Calculated properties

When Hf₂Mo₂C₃ (C2/m) is calculated with r²SCAN, the Bader partial charge averaged over Hf sites is 1.89 e, the Bader partial charge averaged over Mo sites is 0.85 e and the Bader partial charge averaged over C sites is -1.82 e.
When TiNi₁₄Al (P4/mmm) is calculated with r²SCAN, the Bader partial charge averaged over Ti sites is 1.43 e, the Bader partial charge averaged over Ni sites is -0.25 e and the Bader partial charge averaged over Al sites is 2.07 e.
When RaY₂Si₂O₇F₂ (P-1) is calculated with r²SCAN, the Bader partial charge averaged over Ra sites is 1.71 e, the Bader partial charge averaged over Y sites is 2.34 e, the Bader partial charge averaged over Si sites is 3.31 e, the Bader partial charge averaged over O sites is -1.62 e and the Bader partial charge averaged over F sites is -0.83 e.
We ran r2SCAN+rVV10 on Sr₂MgPt (R3m) and found that its Bader partial charge averaged over Sr sites is 0.97 e, its Bader partial charge averaged over Mg sites is 1.11 e and its Bader partial charge averaged over Pt sites is -3.06 e.
We ran r²SCAN on Pd₄GaAs (Pnma) and found that its Bader partial charge averaged over Pd sites is -0.18 e, its Bader partial charge averaged over Ga sites is 0.62 e and its Bader partial charge averaged over As sites is 0.11 e.
We ran r²SCAN on TaPd4Zn5 (P4/mmm) and found that its Bader partial charge averaged over Ta sites is 0.55 e, its Bader partial charge averaged over Pd sites is -0.48 e and its Bader partial charge averaged over Zn sites is 0.27 e.
We ran r²SCAN on FrPtAtO₆ (P312) and found that its Bader partial charge averaged over Fr sites is 0.95 e, its Bader partial charge averaged over Pt sites is 1.75 e, its Bader partial charge averaged over At sites is 3.05 e and its Bader partial charge averaged over O sites is -0.96 e.
We ran r2SCAN+U+rVV10 on C₆H₈FeKN₃O₁₀ (P2/c) and found that its Bader partial charge averaged over K sites is 0.89 e, its Bader partial charge averaged over Fe sites is 1.59 e, its Bader partial charge averaged over C sites is 1.49 e, its Bader partial charge averaged over O sites is -1.27 e, its Bader partial charge averaged over N sites is -1.29 e and its Bader partial charge averaged over H sites is 0.64 e.
We ran r²SCAN on ordered Ti₃In₀.₂₅Ga₀.₇₅ (Pmmm) and found that its Bader partial charge averaged over Ti sites is 0.59 e, its Bader partial charge averaged over In sites is -1.74 e and its Bader partial charge averaged over Ga sites is -1.78 e.
When HfAu3 (I4/mmm) is calculated with r²SCAN, the Bader partial charge averaged over Hf sites is 1.94 e and the Bader partial charge averaged over Au sites is -0.65 e.
We ran r²SCAN on K₂PbF₆ (P-3m1) and found that its Bader partial charge averaged over K sites is 0.91 e, its Bader partial charge averaged over Pb sites is 2.47 e and its Bader partial charge averaged over F sites is -0.72 e.
We ran r²SCAN on La₄PdIn (C2/c) and found that its Bader partial charge averaged over La sites is 0.77 e, its Bader partial charge averaged over Pd sites is -1.41 e and its Bader partial charge averaged over In sites is -1.68 e.
We ran r²SCAN on NiRhPd₆ (P4/mmm) and found that its Bader partial charge averaged over Ni sites is 0.36 e, its Bader partial charge averaged over Rh sites is 0.13 e and its Bader partial charge averaged over Pd sites is -0.08 e.
When CsZn₂Br₅ (P2₁/m) is calculated with r2SCAN+rVV10, the Bader partial charge averaged over Cs sites is 0.86 e, the Bader partial charge averaged over Zn sites is 1.01 e and the Bader partial charge averaged over Br sites is -0.58 e.
When La₃ZnO (Cmcm) is calculated with r2SCAN+rVV10, the Bader partial charge averaged over La sites is 0.98 e, the Bader partial charge averaged over Zn sites is -1.49 e and the Bader partial charge averaged over O sites is -1.45 e.
When layered LiCoO2 (R-3m) is calculated with r2SCAN+U, the Bader partial charge averaged over Li sites is 0.90 e, the Bader partial charge averaged over Co sites is 1.48 e and the Bader partial charge averaged over O sites is -1.19 e.
When YOAt (P4/nmm) is calculated with r2SCAN+rVV10, the Bader partial charge averaged over Y sites is 2.14 e, the Bader partial charge averaged over O sites is -1.44 e and the Bader partial charge averaged over At sites is -0.70 e.
We ran r²SCAN on La₄Pt (I4/m) and found that its Bader partial charge averaged over La sites is 0.54 e and its Bader partial charge averaged over Pt sites is -2.16 e.
When ZrMn10Si2 (P21) is calculated with r²SCAN, the Bader partial charge averaged over Zr sites is 1.46 e, the Bader partial charge averaged over Mn sites is 0.03 e and the Bader partial charge averaged over Si sites is -0.90 e.
We ran r²SCAN on SrPdSn₂ (R-3m) and found that its Bader partial charge averaged over Sr sites is 1.38 e, its Bader partial charge averaged over Pd sites is -0.85 e and its Bader partial charge averaged over Sn sites is -0.26 e.
We ran r²SCAN on AgGa₂Sn₂ (P4/mbm) and found that its Bader partial charge averaged over Ag sites is -0.19 e, its Bader partial charge averaged over Ga sites is -0.07 e and its Bader partial charge averaged over Sn sites is 0.16 e.
We ran r²SCAN on Y₂RuRh (P4/mmm) and found that its Bader partial charge averaged over Y sites is 1.56 e, its Bader partial charge averaged over Ru sites is -1.54 e and its Bader partial charge averaged over Rh sites is -1.57 e.
We ran r2SCAN+rVV10 on NpPo (R-3m) and found that its Bader partial charge averaged over Np sites is 1.32 e and its Bader partial charge averaged over Po sites is -1.32 e.
When Y₃Pd₃Al₂ (P6₃/mcm) is calculated with r²SCAN, the Bader partial charge averaged over Y sites is 1.43 e, the Bader partial charge averaged over Pd sites is -1.88 e and the Bader partial charge averaged over Al sites is 0.67 e.
We ran r²SCAN on ZrMnC (P-62m) and found that its Bader partial charge averaged over Zr sites is 1.55 e, its Bader partial charge averaged over Mn sites is 0.25 e and its Bader partial charge averaged over C sites is -1.81 e.
We ran r2SCAN+rVV10 on CsK(SH)₂ (Pm) and found that its Bader partial charge averaged over Cs sites is 0.80 e, its Bader partial charge averaged over K sites is 0.85 e, its Bader partial charge averaged over H sites is -0.11 e and its Bader partial charge averaged over S sites is -0.71 e.
When K₄PbCl₆ (R-3c) is calculated with r2SCAN+rVV10, the Bader partial charge averaged over K sites is 0.87 e, the Bader partial charge averaged over Pb sites is 1.25 e and the Bader partial charge averaged over Cl sites is -0.79 e.
When BaAgSi (P2₁3) is calculated with r²SCAN, the Bader partial charge averaged over Ba sites is 1.24 e, the Bader partial charge averaged over Ag sites is -0.68 e and the Bader partial charge averaged over Si sites is -0.56 e.
We ran r²SCAN on BaRh₄Ge₆ (I-42m) and found that its Bader partial charge averaged over Ba sites is 1.21 e, its Bader partial charge averaged over Rh sites is -0.58 e and its Bader partial charge averaged over Ge sites is 0.19 e.
We ran r²SCAN on Na₄Pu₃SbS₈ (R-3m) and found that its Bader partial charge averaged over Na sites is 0.87 e, its Bader partial charge averaged over Pu sites is 1.81 e, its Bader partial charge averaged over Sb sites is 1.30 e and its Bader partial charge averaged over S sites is -1.27 e.
When Y2RuSn (P4/mmm) is calculated with r²SCAN, the Bader partial charge averaged over Y sites is 1.50 e, the Bader partial charge averaged over Ru sites is -1.88 e and the Bader partial charge averaged over Sn sites is -1.11 e.
When Cs4AsH (C2/c) is calculated with r2SCAN+rVV10, the Bader partial charge averaged over Cs sites is 0.65 e, the Bader partial charge averaged over As sites is -1.85 e and the Bader partial charge averaged over H sites is -0.75 e.